Computed values

a learned potential, harmonic, at constant volume, without any electrons' part, on a structure that the potential relaxed and DFT didn't predicts that ordered Sr0.8Ca0.2O in R-3m has a harmonic heat capacity at 298 K by a learned potential of 44.0 J/(mol K).

r2SCAN+rVV10 predicts that K3MgBr6 in Cmc21 has an energy above the convex hull of 95 meV atom⁻¹, a cohesive energy (E_coh) of 2.97 eV atom⁻¹, a density of states at the Fermi level of 0.06 per eV per atom, a γ_band of 1.5 mJ/(mol K²) and a mass density of 2.85 g/cm³.

r2SCAN+rVV10 predicts that ordered Hg0.25Cd0.75S in P-43m has a heat capacity at 50 K and constant volume of 18.8 J/(mol K), a heat capacity at 100 K and constant volume of 30.8 J/(mol K), a heat capacity at 200 K and constant volume of 42.8 J/(mol K), a heat capacity at 298 K and constant volume of 46.4 J/(mol K), a heat capacity at 600 K and constant volume of 49.0 J/(mol K) and a heat capacity at 1000 K and constant volume of 49.6 J/(mol K).

PBEsol+DMFT gives Ta3Co2 in I4/mmm a γel of 17.800 mJ/(mol K²).

r2SCAN predicts that EuCuGa2 in Cmcm has an energy above the convex hull of 24 meV atom⁻¹, a cohesive energy (E_coh) of 3.39 eV atom⁻¹, a density of states at the Fermi level of 0.47 per eV per atom, a γ_band of 4.48 mJ/(mol K²) and a mass density of 7.50 g/cm³.

PBEsol+DMFT gives Sr3Ta2TiO9 in P-3m1 (-2.4% uniaxial strain along [11-20]) a γel of 11.90 mJ/(mol K²).

r2SCAN+rVV10 gives Cd3Zn2TeSe4 in Imm2 a phonon contribution to the entropy (T = 50 K) of 78 J/(mol K), a phonon contribution to the entropy (T = 100 K) of 178 J/(mol K), a phonon contribution to the entropy (T = 200 K) of 323 J/(mol K), a phonon contribution to the entropy (T = 298 K) of 417 J/(mol K), a phonon contribution to the entropy (T = 600 K) of 587 J/(mol K) and a phonon contribution to the entropy (T = 1000 K) of 714 J/(mol K).

r2SCAN predicts that Ag2Ta4O11 in R-3c has a heat capacity at 50 K and constant volume of 83 J/(mol K), a heat capacity at 100 K and constant volume of 163 J/(mol K), a heat capacity at 200 K and constant volume of 272 J/(mol K), a heat capacity at 298 K and constant volume of 330 J/(mol K), a heat capacity at 600 K and constant volume of 393 J/(mol K) and a heat capacity at 1000 K and constant volume of 411 J/(mol K).

r2SCAN gives TaNb4Cu4Si4 in I4/m an energy above the convex hull of 0.0 meV atom⁻¹, a cohesive energy (E_coh) of 5.77 eV atom⁻¹, a density of states at the Fermi level of 0.27 per eV per atom, a γ_band of 8.3 mJ/(mol K²), a mass density of 8.23 g/cm³ and a DFT+SOC formation energy of -0.547 eV atom⁻¹.

r2SCAN gives La3Ag3Al8 in Immm an energy above the convex hull of 56 meV atom⁻¹, a cohesive energy (E_coh) of 3.92 eV atom⁻¹, a density of states at the Fermi level of 0.23 per eV per atom, a γ_band of 7.7 mJ/(mol K²) and a mass density of 5.39 g/cm³.

r2SCAN, harmonic, at constant volume predicts that K3NaLa4O8 in Pmm2 has a Cv (r2SCAN, harmonic, T = 298 K) of 358 J/(mol K).

r2SCAN predicts that Zr2MoPd in P4/mmm has an energy above the convex hull of 66 meV atom⁻¹, a cohesive energy (E_coh) of 5.62 eV atom⁻¹, a density of states at the Fermi level of 0.82 per eV per atom, a γ_band of 7.68 mJ/(mol K²) and a mass density of 8.68 g/cm³.

r2SCAN predicts that Rh4Sn3P in Pm has an energy above the convex hull of 74 meV atom⁻¹, a cohesive energy (E_coh) of 4.89 eV atom⁻¹, a density of states at the Fermi level of 0.45 per eV per atom, a γ_band of 8.56 mJ/(mol K²), a mass density of 9.50 g/cm³ and a DFT+SOC formation energy of -0.517 eV atom⁻¹.

PBEsol+DMFT predicts that TiSnSe4 in C2/m (ε_biax = -1.2% in the (100) plane) has a γel of 4.668 mJ/(mol K²).

r2SCAN predicts that Ca5Si3 in I4/mcm has an isobaric heat capacity at 300 K of 192.0 J/(mol K), a specific heat capacity at 300 K of 0.673 kJ/(kg K) and a Cel of 1.6 J/(mol K).

r2SCAN predicts that ScAgGa in Imm2 has an energy above the convex hull of 0.0 meV atom⁻¹, a cohesive energy (E_coh) of 3.72 eV atom⁻¹, a density of states at the Fermi level of 0.39 per eV per atom, a γ_band of 2.73 mJ/(mol K²) and a mass density of 6.66 g/cm³.

PBEsol gives MgB in R-3m a lowest Γ-point phonon frequency excluding acoustic modes (imaginary reported as negative) of 201.7 cm-1, a mean coefficient of linear thermal expansion at T = 300 K of 9.306 ×10⁻⁶ K⁻¹, an α⊥c(300 K) of 7.202 ×10⁻⁶ K⁻¹, a c-axis coefficient of thermal expansion (CTE) at 300 K of 13.52 ×10⁻⁶ K⁻¹, a Grüneisen constant γ at 300 K of 1.070 and an isobaric heat capacity at 300 K of 36.10 J/(mol K).

r2SCAN gives Ta4Nb2W3 in P-3m1 an energy above the convex hull of 16 meV atom⁻¹, a cohesive energy (E_coh) of 7.68 eV atom⁻¹, a density of states at the Fermi level of 0.93 per eV per atom, a γ_band of 19.80 mJ/(mol K²), a mass density of 15.71 g/cm³ and a DFT+SOC formation energy of -0.054 eV atom⁻¹.

r2SCAN gives Pd5ZnSe in P4/mmm a phonon contribution to the entropy (T = 50 K) of 31.5 J/(mol K), a phonon contribution to the entropy (T = 100 K) of 98.0 J/(mol K), a phonon contribution to the entropy (T = 200 K) of 198.8 J/(mol K), a phonon contribution to the entropy (T = 298 K) of 264.6 J/(mol K), a phonon contribution to the entropy (T = 600 K) of 384.3 J/(mol K) and a phonon contribution to the entropy (T = 1000 K) of 472.5 J/(mol K).

r2SCAN gives Ni2Ge3S3 in R-3 an energy above the convex hull of 61 meV atom⁻¹, a cohesive energy (E_coh) of 4.05 eV atom⁻¹, a density of states at the Fermi level of 0.41 per eV per atom, a γ_band of 7.76 mJ/(mol K²) and a mass density of 5.25 g/cm³.

PET-OMat, anharmonic (SCPH), at 300 K, on a structure that the potential relaxed and DFT didn't predicts that CsFeO2 in Pbca (temperature: 300) has an equilibrium volume at 300 K (SCPH, MLIP) of 19.84 Å^3/atom and a MLP-based SCPH phonon entropy Sph at 300 K of 127.6 J/(mol K).

r2SCAN predicts that Ca2(CN2)F2 in P-3m1 has a phonon contribution to the entropy (T = 50 K) of 5.6 J/(mol K), a phonon contribution to the entropy (T = 100 K) of 29.4 J/(mol K), a phonon contribution to the entropy (T = 200 K) of 88.9 J/(mol K), a phonon contribution to the entropy (T = 298 K) of 137.9 J/(mol K), a phonon contribution to the entropy (T = 600 K) of 239.4 J/(mol K) and a phonon contribution to the entropy (T = 1000 K) of 322.0 J/(mol K).

r2SCAN predicts that Ca2Ir2GaSn3 in Cm has an energy above the convex hull of 10 meV atom⁻¹, a cohesive energy (E_coh) of 4.51 eV atom⁻¹, a density of states at the Fermi level of 0.40 per eV per atom, a γ_band of 7.60 mJ/(mol K²), a mass density of 8.60 g/cm³ and a DFT+SOC formation energy of -0.626 eV atom⁻¹.

r2SCAN+rVV10 gives MgInSb in Pnma a heat capacity at 50 K and constant volume of 37.5 J/(mol K), a heat capacity at 100 K and constant volume of 57.6 J/(mol K), a heat capacity at 200 K and constant volume of 69.3 J/(mol K), a heat capacity at 298 K and constant volume of 72.3 J/(mol K), a heat capacity at 600 K and constant volume of 74.1 J/(mol K) and a heat capacity at 1000 K and constant volume of 74.7 J/(mol K).

PBEsol+DMFT predicts that RhSi in Pnma has a γel of 1.614 mJ/(mol K²).

r2SCAN predicts that ordered W0.5Mo0.5Co3 in Pmm2 has an energy above the convex hull of 113 meV atom⁻¹, a cohesive energy (E_coh) of 5.13 eV atom⁻¹, a density of states at the Fermi level of 0.79 per eV per atom, a γ_band of 7.44 mJ/(mol K²), a mass density of 11.31 g/cm³ and a DFT+SOC formation energy of 0.114 eV atom⁻¹.

r2SCAN gives ScMgZn2 in Fm-3m an energy above the convex hull of 0.0 meV atom⁻¹, a cohesive energy (E_coh) of 2.50 eV atom⁻¹, a density of states at the Fermi level of 0.33 per eV per atom, a γ_band of 3.08 mJ/(mol K²) and a mass density of 4.76 g/cm³.

r2SCAN gives CeNiPdP2 in P4/nmm an energy above the convex hull of 0.0 meV atom⁻¹, a cohesive energy (E_coh) of 4.99 eV atom⁻¹, a density of states at the Fermi level of 0.60 per eV per atom, a γ_band of 7.05 mJ/(mol K²) and a mass density of 7.58 g/cm³.

r2SCAN gives CoNi6Cu in P4/mmm an energy above the convex hull of 25 meV atom⁻¹, a cohesive energy (E_coh) of 4.55 eV atom⁻¹, a density of states at the Fermi level of 0.81 per eV per atom, a γ_band of 15.20 mJ/(mol K²) and a mass density of 9.26 g/cm³.

r2SCAN gives Hf2Pd3Au3 in R32 an energy above the convex hull of 50 meV atom⁻¹, a cohesive energy (E_coh) of 5.07 eV atom⁻¹, a density of states at the Fermi level of 0.41 per eV per atom, a γ_band of 7.68 mJ/(mol K²), a mass density of 15.29 g/cm³ and a DFT+SOC formation energy of -0.670 eV atom⁻¹.

r2SCAN, harmonic gives SrIr4Ge2 in P42/mnm an entropy of lattice vibrations at 298 K at the r2SCAN level of 244.3 J/(mol K), a frequency of the top phonon branch at Γ at the r2SCAN level, ignoring LO-TO splitting of 240 cm-1, a phonon ω_min (r2SCAN, negative if imaginary, else 0) of 0 cm-1, a lowest Γ-point optical phonon frequency (r2SCAN, negative if imaginary) of 65 cm-1, a mean phonon wavenumber at the r²SCAN level of 153 cm-1 and a r2SCAN zero-point vibrational energy of 28.4 meV atom⁻¹.

PBEsol+DMFT predicts that Nb2BP in P63/mmc has a γel of 3.008 mJ/(mol K²).